Computed values

Crystal & Symmetry & Case & Method & Remark & Result \\
\hline
Y$_{4}$C$_{7}$ & P2$_{1}$/c, No. 14 & H interstitial defect (H$_{i}$), in the growth regime where the defect forms most readily & r²SCAN with HSE06 band edges & - & formation energy at the VBM for charge state +1 -0.24 eV; formation energy at the VBM for charge state 0 0.06 eV \\
Hf$_{2}$Ti$_{2}$N$_{3}$ & C2/m, No. 12 & neutral vacancy on the N sublattice (VN), in the nitrogen-rich limit & r²SCAN & - & defect formation enthalpy ΔH$_{f}$ 3.9 eV \\
Sr$_{2}$OI$_{2}$ & Ibam, No. 72 & - & HSE & - & computed E$_{g}$ (direct) 4.50 eV; computed band gap including spin-orbit coupling 4.13 eV; computed lowest direct energy gap with spin–orbit effects 4.25 eV \\
SnSi$_{5}$C$_{6}$ & Pmm2, No. 25 & - & GGA-PBEsol & without LO-TO splitting & top zone-centre optical mode 880 cm^-1 \\
Ni$_{2}$NbBO$_{6}$ & Pnma, No. 62 & - & r²SCAN+U & - & VB1–VB2 splitting in the spin channel of the VBM 0.00 eV \\
Ca2MgF6 & I4/mmm & - & PBEsol+D3(BJ) & - & average volume per atom 12 Å^3/atom \\
IrTe$_{6}$I$_{3}$ & R$\bar{3}$c, No. 167 & 193Ir Mössbauer spectrum & r²SCAN+rVV10 & - & isomer shift (IS) at the Ir site relative to Ir metal -0.97 mm/s \\
Sr$_{3}$(BO$_{3}$)As & P6$_{3}$/mmc, No. 194 & electrons & HSE06 + spin-orbit coupling & - & S at carrier concentration 1e+18 cm⁻³ and T = 600 K -427 μV K⁻¹; S at carrier concentration 1e+19 cm⁻³ and T = 600 K -238 μV K⁻¹; S at carrier concentration 1e+20 cm⁻³ and T = 600 K -111 μV K⁻¹; S at carrier concentration 1e+21 cm⁻³ and T = 600 K -89 μV K⁻¹ \\
ZrTiSe$_{4}$ & P2/m, No. 10 & holes & r²SCAN + spin-orbit coupling & The undoped crystal's own electrons and holes change the coefficient by 10 μV/K or more up to 10¹⁹ per cm³ at 300 K, up to 10²⁰ at 600 K and up to 10²⁰ at 900 K, and the second set's often at heavier doping and lower temperature too. Those values hang on the overlap, and on giving electrons and holes the same relaxation time. r2SCAN can close a real gap. HSE06 gives these bands a gap of 0.23 eV & S at carrier concentration 1e+18 cm⁻³ and T = 900 K 23 μV K⁻¹; S at carrier concentration 1e+19 cm⁻³ and T = 900 K 26 μV K⁻¹; S at carrier concentration 1e+20 cm⁻³ and T = 900 K 57 μV K⁻¹; S at carrier concentration 1e+21 cm⁻³ and T = 900 K 81 μV K⁻¹ \\
Y$_{12}$Ru$_{6}$Bi & Im$\bar{3}$, No. 204 & - & r²SCAN & - & DOS at the Fermi level 0.78 per eV per atom \\
Zr3CoNiRhAl3 & P-6 & - & r²SCAN & - & mean atoms-in-molecules (AIM) charge on Zr 1.50 e; mean atoms-in-molecules (AIM) charge on Co -1.92 e; mean atoms-in-molecules (AIM) charge on Ni -2.99 e; mean atoms-in-molecules (AIM) charge on Rh -2.51 e; mean atoms-in-molecules (AIM) charge on Al 0.97 e \\
HfZrO4 & P21 & Sb on Zr's site, in the growth that favours it most & r²SCAN with HSE06 band edges & - & formation energy at the VBM for charge state +1 -2.16 eV; formation energy at the VBM for charge state 0 1.24 eV; formation energy at the VBM for charge state -1 4.13 eV \\
Heusler Pd$_{2}$TiAl & - & (111)-oriented surface, top layer Ti, then Pd & r²SCAN & - & WF 3.1 eV \\
NaBrO2·3H2O & P-1 & - & r²SCAN+rVV10 & - & effective hole mass at 6 degrees from the direction perpendicular to the a–c plane 3.1 m₀; hole effective mass m$_{h}$* at 4° to the [10$\bar{1}$] axis 6.2 m₀; hole effective mass m$_{h}$* at 24° to the [101] axis 15 m₀ \\
Fm-3m LaS(100) on I4/mmm In(001) & - & - & r²SCAN+rVV10 & - & separation work 1.15 J/m²; shortest interatomic distance across the interface 3.39 Å; work function difference (LaS minus In) -2.11 eV \\
Sr2IrRhZn4 & Amm2 & +2.25% shear strain between [001] and [100] & r²SCAN & - & DOS near E$_{F}$ (about ±0.2 eV) 0.481 states/eV per atom; strain energy 0.528 meV atom⁻¹; shear stress 0.355 GPa \\